Simulation summary

PBE+D3(BJ) gives 3R-MoSSe a unit cell volume (hexagonal axes, Z = 3) of 164.9 Å³.

r2SCAN-L gives RhPt<sub>5</sub> (space group P2/m, monoclinic) a unit cell volume (6 atoms) of 92.53 Å³.

r2SCAN+rVV10 gives calcium pyrovanadate (space group P-1, triclinic) a unit cell volume of 283.4 Å³ and a number of atoms in the cell of 22.

r2SCAN gives Ca3HgZn2Al10Te20 (space group P1) a unit cell volume (Z = 1) of 1155 Å³ and a volume per atom of 32.08 Å³.

r2SCAN+D3(BJ) predicts that AsSbS<sub>3</sub> (space group C2/m, monoclinic) has a unit cell volume (20 atoms) of 475.4 Å³ and a volume per atom of 23.77 Å³.

r2SCAN+rVV10 predicts that CsPb(BF<sub>4</sub>)Br<sub>2</sub> (space group P-4m2, tetragonal) has a unit cell volume (9 atoms) of 210.9 Å³ and a volume per atom of 23.43 Å³.

r2SCAN predicts that Na<sub>2</sub>Sc<sub>2</sub>PaS<sub>6</sub> (space group C2/m, monoclinic) has a unit cell volume of 512.4 Å³ and a number of atoms in the cell of 22.

HSE06 gives Nb<sub>4</sub>W<sub>2</sub>RhCu (space group R-3m, rhombohedral) a unit cell volume (hexagonal axes, 24 atoms) of 387.8 Å³ and a volume per atom of 16.16 Å³.

PBEsol gives NaLiLa2Ti4O12 (space group P1) a unit cell volume of 227.7 Å³ and a number of atoms in the cell of 20.

r2SCAN+D4 predicts that KAuO2 (space group Cmcm) has a unit cell volume of 296.7 Å³ and a number of atoms in the cell of 16.

RPBE predicts that cubic potassium calcium fluoride has a unit cell volume of 94.25 Å³ and a number of atoms in the cell of 5.

PBE predicts that LiCa<sub>2</sub>IO<sub>6</sub> (space group R-3, rhombohedral) has a unit cell volume (hexagonal axes) of 364.5 Å³ and a number of atoms in the cell of 30.

r2SCAN+D3(BJ)-ATM predicts that Sr<sub>2</sub>ScNbO<sub>6</sub> (space group Fm-3m, cubic) has a unit cell volume of 526.9 Å³ and a number of formula units Z of 4.

SCAN predicts that MgRhZn (space group Imma, orthorhombic) has a unit cell volume (12 atoms) of 183.1 Å³ and a volume per atom of 15.26 Å³.

r2SCAN+rVV10 gives Ag<sub>2</sub>CdSiTeS<sub>3</sub> (space group Cm, monoclinic) a unit cell volume (16 atoms) of 379.8 Å³ and a volume per atom of 23.74 Å³.

PBEsol gives hafnium disulfide (space group Pca2<sub>1</sub>, orthorhombic) a unit cell volume of 229.6 Å³ and a number of formula units Z of 4.

r2SCAN predicts that V<sub>5</sub>RhAl<sub>2</sub> (space group P-4m2, tetragonal) has a unit cell volume of 108.0 Å³, a number of atoms in the cell of 8 and a volume per atom of 13.50 Å³.

HSE06 gives SrYSi<sub>4</sub>N<sub>7</sub> (space group P6<sub>3</sub>mc, hexagonal) a unit cell volume of 306.0 Å³ and a number of formula units Z of 2.

CHGNet 0.3.0 (machine-learned potential) gives Zr2N2O (space group P1) a unit cell volume (20 atoms) of 264.0 Å³.

HSE06+D3(BJ) gives HfTa<sub>2</sub>S<sub>5</sub>Se (space group P3m1, trigonal) a unit cell volume (9 atoms) of 174.1 Å³.

r2SCAN+rVV10 predicts that RuTcCl<sub>6</sub> (space group P-31m, trigonal) has a unit cell volume of 188.0 Å³ and a number of atoms in the cell of 8.

HSE12s predicts that V<sub>2</sub>Rh<sub>2</sub>In (space group I4/mmm, tetragonal) has a unit cell volume of 145.0 Å³ and a number of atoms in the cell of 10.

PET-OMat-S+D3(BJ) (machine-learned potential) predicts that Bi<sub>4</sub>Sb<sub>2</sub>Se<sub>9</sub> (space group P-1, triclinic) has a unit cell volume of 416.0 Å³ and a number of atoms in the cell of 15.

r2SCAN gives Zr<sub>2</sub>AgIn (space group Pmm2, orthorhombic) a unit cell volume (Z = 1) of 83.94 Å³.

PBEsol gives Pb<sub>2</sub>Lu<sub>2</sub>O<sub>5</sub> (space group P4/mmm, tetragonal) a unit cell volume of 144.0 Å³, a number of formula units Z of 1 and a volume per atom of 16.00 Å³.

WC gives InGa<sub>3</sub>Al<sub>2</sub>As<sub>2</sub>N<sub>4</sub> (space group Cm, monoclinic) a unit cell volume of 361.3 Å³, a number of formula units Z of 2 and a volume per atom of 15.06 Å³.

MACE-MPA-0 (machine-learned potential) gives platinum ditelluride (space group P-3m1, trigonal) a unit cell volume (Z = 1) of 78.31 Å³.

PET-MAD-S 1.6 (machine-learned potential) gives Sr2Pd3AuGe4 (space group C222) a unit cell volume (20 atoms) of 403.4 Å³.

r2SCAN+D3(BJ) gives BiSbSeTe<sub>2</sub> (space group P2/m, monoclinic) a unit cell volume of 319.3 Å³ and a number of atoms in the cell of 10.

PBEsol gives SrBa2F6 (space group P-3m1) a unit cell volume of 163.4 Å³ and a number of formula units Z of 1.

r2SCAN gives ordered Hf<sub>0.25</sub>Ti<sub>0.75</sub>Ir (space group I4/mmm, tetragonal) a unit cell volume of 248.0 Å³ and a number of atoms in the cell of 16.

r2SCAN predicts that HfSiC2 (space group P63mc) has a unit cell volume of 105.6 Å³ and a number of atoms in the cell of 8.